Q: What does r²SCAN give for Ti<sub>6</sub>Al<sub>2</sub>C in Fm-3m, cubic?
A: The largest site-resolved magnetic moment is 0.21 μB, the spontaneous magnetization is 0.20 T, the absolute value of the spin polarization at E<sub>F</sub> is 66 % and the energy gain of the FM state over the most stable alternative spin configuration is 4 meV per magnetic atom.

Task: estimate the r²SCAN result for the Mössbauer hyperfine parameters of 119Sn in SrNi<sub>2</sub>Sn<sub>2</sub>O<sub>7</sub> in I4/mmm, tetragonal.
Answer: Sn Mössbauer isomer shift with respect to CaSnO<sub>3</sub> or SnO<sub>2</sub> 0.05 mm/s, quadrupolar splitting for Sn 0.40 mm/s, electric field gradient V<sub>zz</sub> at Sn -4.78 ×10²¹ V/m² and Sn quadrupolar asymmetry parameter η<sub>Q</sub> 0.01

Task: estimate the r²SCAN with hybrid band edges result for amorphous Ta0.8Mg0.2O2.2 on GaN (remark: a learned potential made the glass; this method failed a lab check: barrier for electrons).
Answer: electron injection barrier 1.509 eV

Q: What does HSE give for GaGe2Si4As in R3m?
A: The calculated bandgap is 1.14 eV.

Q: What does r²SCAN give for Tm<sub>6</sub>WO<sub>12</sub> in R-3, rhombohedral?
A: The electron band mass is 7.00 mₑ.

Q: What does r²SCAN with HSE06 band edges give for the trichromium silicide/gallium phosphide (001) contact (remark: this method failed a lab check: a barrier's change between two contacts on one III–V crystal; this method failed a lab check: a barrier's change between two nitrides or other such compounds on Si or Ge)?
A: The electron injection barrier is 1.17 eV and the hole injection barrier is 1.06 eV.

Task: estimate the r²SCAN result for YBiGeO<sub>5</sub> in Pbca, orthorhombic.
Answer: electron occupation of the 4s subshell per germanium atom 0.5, germanium 4s band centre (filled states only, valence band top at zero) -6.61 eV, electron occupation of the 4p subshell per germanium atom 1.0, germanium 4p band centre (filled states only, valence band top at zero) -3.80 eV, electron occupation of the 2p subshell per oxygen atom 5.0 and oxygen 2p band centre (filled states only, valence band top at zero) -2.12 eV

Task: estimate the r²SCAN+U result for CaNiPt<sub>3</sub>O<sub>8</sub> in R-3m, rhombohedral.
Answer: O c-axis RMS displacement at 298 K 0.108 Å and root-mean-square displacement of oxygen perpendicular to the c axis at 298 K 0.072 Å

Task: estimate the r²SCAN result for CrMnAs in P4/nmm, tetragonal.
Answer: slope of ω(P) for the highest-energy phonon 4.8 cm-1/GPa, Grüneisen parameter of the highest-frequency mode 1.28, minimum mode Grüneisen parameter for frequencies at or above 50 cm-1 1.1 and bulk modulus 69 GPa

Q: What does r²SCAN+rVV10 give for glassy ZrO<sub>2</sub>-TiO<sub>2</sub>-Al<sub>2</sub>O<sub>3</sub> (25.7 mol% TiO<sub>2</sub> and 11.7 mol% Al<sub>2</sub>O<sub>3</sub>, balance ZrO<sub>2</sub>) (remark: a learned potential made the glass)?
A: The harmonic specific heat at 100 K is 0.192 J/(g K), the harmonic specific heat at 150 K is 0.312 J/(g K), the harmonic specific heat at 200 K is 0.409 J/(g K), the harmonic specific heat at 250 K is 0.482 J/(g K), the harmonic specific heat at 300 K is 0.537 J/(g K) and the harmonic specific heat at 400 K is 0.607 J/(g K).

Q: What does MS0 give for Re substituting for Mo in A15 Mo3Al in Pm-3n (1 in 24)?
A: The near-Fermi-level density of states (DOS, window half-width ≈ 0.4 eV) is 0.449 states/eV per atom.

Task: estimate the r²SCAN+U+rVV10 result for MnSn<sub>2</sub>(BO<sub>3</sub>)<sub>2</sub> in C2/m, monoclinic.
Answer: Néel temperature T<sub>N</sub> 3.1 K, magnetic ordering temperature in the mean-field approximation 17 K and paramagnetic Curie temperature θ<sub>p</sub> -19 K

Task: estimate the PET-OMat-S (machine-learned potential) result for CoPdSi<sub>4</sub> in R-3m, rhombohedral.
Answer: average volume per atom 14.4 Å³ per atom

Q: What does r²SCAN give for MgRh<sub>4</sub>Ir<sub>3</sub> in C2/m, monoclinic?
A: The free-carrier plasma energy without interband screening is 5.84 eV, the unscreened plasma energy (minimum over polarisation directions) is 4.86 eV, the Q<sub>LSP</sub> (−ε′/ε″) at 633 nm is 0.87, the solar-weighted absorptance of an optically thick sample is 21 %, the luminous transmittance of a 10 nm thick film is 12 % and the energy width ΔE of the hyperbolic window is 0.00 eV.

Q: What does r²SCAN+rVV10 give for Ba<sub>2</sub>YMgTe<sub>5</sub> in Cmc2<sub>1</sub>, orthorhombic?
A: The average volume per atom is 35.5 Å³ per atom.

Task: estimate the r²SCAN result for Ag<sub>2</sub>CdZn<sub>3</sub>Ga<sub>2</sub>S<sub>8</sub> in P1, triclinic.
Answer: electric field gradient V<sub>zz</sub> at Cd -1.86 ×10²¹ V/m² and Cd quadrupolar asymmetry parameter η<sub>Q</sub> 0.58

Task: estimate the r²SCAN+rVV10 result for LaSe<sub>2</sub> in P2<sub>1</sub>/c, monoclinic.
Answer: single-crystal elastic constant C11 131 GPa, single-crystal elastic constant C12 44.1 GPa, single-crystal elastic constant C13 36.7 GPa, single-crystal elastic constant C22 108 GPa, single-crystal elastic constant C23 49.3 GPa and single-crystal elastic constant C33 116 GPa

Q: What does HSE06+BSE give for N in C222<sub>1</sub>, orthorhombic (at p = 1.5 GPa)?
A: The binding energy of the lowest Q = 0 exciton is 5.668 eV, the spectral position of the lowest-energy bright exciton is 7.623 eV, the absorption edge at α = 10 μm⁻¹ is 7.579 eV, the 589 nm reflectivity is 3.577 % and the index of refraction n for 589 nm light is 1.466.
In experiments on N2 (solid) at ambient pressure, the refractive index is 1.22 (at 488 nm, 60 K).

Q: What does r²SCAN give for BaCuTe<sub>2</sub>O<sub>7</sub> in Ama2, orthorhombic (300 K)?
A: The median free path of the heat carriers is 35 nm, the median speed of heat-carrying phonons is 2.7 km s⁻¹ and the median heat-carrier lifetime is 13 ps.

Q: What does r²SCAN+U give for the (10-2) surface of Tutton salt K<sub>2</sub>Ni(SO<sub>4</sub>)<sub>2</sub>·6H<sub>2</sub>O (half a plane of H termination above half a plane of H and H)?
A: The surface energy γ is 0.27 J/m².

Q: What does r²SCAN + spin-orbit coupling give for electrons in LiGeBO4 in I-4?
A: The (S²σ/τ)_max at T = 300 K is 3.1 ×10¹⁰ W/(m K² s), the (S²σ/τ)_max at T = 600 K is 8.6 ×10¹⁰ W/(m K² s) and the (S²σ/τ)_max at T = 900 K is 15 ×10¹⁰ W/(m K² s).

Q: What does HSEsol give for tetragonal rutile SnO<sub>2</sub>?
A: The calculated minimum direct band gap is 2.674 eV.
When it is measured, the band gap is 3.5 eV (n-type electrode).

Q: What does DD-RSH-CAM give for Li vacancy in LiGaSi2O6 in C2/c (remark: further charges may be stable; The perfect crystal gains by a distortion that a defect or a carrier set off in another calculation, so it is probably unstable at 0 K, and these numbers are for the undistorted form)?
A: The (0/1-) defect level above the top of the valence band is 2.62 eV and the (0/1-) defect level below the bottom of the conduction band is 6.20 eV.

Task: estimate the r²SCAN with HSE06 band edges result for interstitial N in Zn2GaPN4 in I-4 (in equilibrium with the phases into which the crystal would decompose).
Answer: defect formation enthalpy with the Fermi energy at midgap 5.73 eV